compound & symmetry & theory & remark & result \\
\hline
YInN2 & P4/mmm & AM05 & - & conventional cell volume 54.31 Å³; number of formula units Z 1 \\
KLiS & P4/nmm & PBEsol & - & conventional cell volume (Z = 2) 126.1 Å³ \\
Ga3AlSb3As & Amm2 & r2SCAN & - & conventional cell volume 440.8 Å³; number of atoms in the cell 16 \\
Ga4V2O9 & C2/m & r2SCAN & - & conventional cell volume (60 atoms) 643.2 Å³ \\
Sn4Si3Ge & Cm & r2SCAN & - & conventional cell volume (16 atoms) 440.5 Å³ \\
TaAl8 & I4/mmm & PBEsol & - & conventional cell volume 290.0 Å³; number of atoms in the cell 18; volume per atom 16.11 Å³ \\
CoPdNi2In & P3m1 & mBEEF & - & conventional cell volume (5 atoms) 72.69 Å³; volume per atom 14.54 Å³ \\
Ba3La4S9 & R3 & r2SCAN & - & conventional cell volume (hexagonal axes) 1552 Å³; number of formula units Z 3; volume per atom 32.32 Å³ \\
MgHg2 & I4/mmm & r2SCAN & - & conventional cell volume (Z = 2) 130.4 Å³ \\
HfZrMnCo & F-43m & r2SCAN & - & conventional cell volume (16 atoms) 253.6 Å³ \\
Li2CuW2O8 & P-1 & PBE & - & conventional cell volume (Z = 1) 146.3 Å³; volume per atom 11.26 Å³ \\
RbI2Br4 & Fddd & r²SCAN+rVV10 & - & conventional cell volume 2274 Å³; number of formula units Z 8 \\
TiZnPt10P2 & I4/mmm & PET-MAD-S 1.6 (machine-learned potential) & - & conventional cell volume 422.8 Å³; number of formula units Z 2 \\
Cs3Au3Tl & C2/m & r2SCAN & - & conventional cell volume 1050 Å³; number of formula units Z 4 \\
V9Se8 & P1 & HSE06 & - & conventional cell volume 287.0 Å³; number of formula units Z 1 \\
CaMg2Bi2 & P-3m1 & PBE & - & conventional cell volume 153.6 Å³; number of atoms in the cell 5 \\
TiAl3 & Pmm2 & PBEsol & - & conventional cell volume 63.58 Å³; number of formula units Z 1 \\
Bi12GeO20 & I23 & HSEsol & - & conventional cell volume 1022 Å³; number of formula units Z 2 \\
La3MnNi3 & Cmcm & PBE & - & conventional cell volume 594.4 Å³; number of formula units Z 4 \\
V6O11 & P-1 & r²SCAN+U+rVV10 & - & conventional cell volume (34 atoms) 341.4 Å³ \\
CaSrAu4 & C2/m & r²SCAN+D3(BJ)-ATM & - & conventional cell volume (12 atoms) 283.2 Å³ \\
MgZnSnSe4 & Aem2 & PET-MAD-S 1.6 (machine-learned potential) & - & conventional cell volume (28 atoms) 761.6 Å³ \\
Ca2CO2F4 & Cmc21 & PBE & - & conventional cell volume (Z = 4) 575.3 Å³ \\
GeZr3C3Sn & Amm2 & HSE06 & - & conventional cell volume (16 atoms) 301.0 Å³ \\
monoclinic ZrO2 & P21/c & rigid-ion Morse (force field) & - & conventional cell volume (12 atoms) 141.6 Å³ \\
GeAsSe & P-3m1 & r²SCAN+rVV10 & - & conventional cell volume 136.9 Å³; number of formula units Z 2 \\
Nb3C2 & P63/mmc & PBEsol & - & conventional cell volume (10 atoms) 130.4 Å³ \\
rutile TiO2 & P42/mnm & vdW-DF2 & - & conventional cell volume (6 atoms) 66.95 Å³ \\
CaYPtGa & Amm2 & LDA & doubtful: it relaxed to a cell whose proportions differ from the given one's by over 8% & conventional cell volume (Z = 2) 174.3 Å³; volume per atom 21.78 Å³ \\
FrCs4HBr4 & I4/m & PBEsol & - & conventional cell volume (20 atoms) 890.6 Å³ \\
LaPt3Ga2 & P6/mmm & PBEsol & - & conventional cell volume (Z = 1) 107.7 Å³; volume per atom 17.95 Å³ \\
PbZr3 & I4/mmm & PBEsol & - & conventional cell volume (8 atoms) 177.7 Å³; volume per atom 22.21 Å³ \\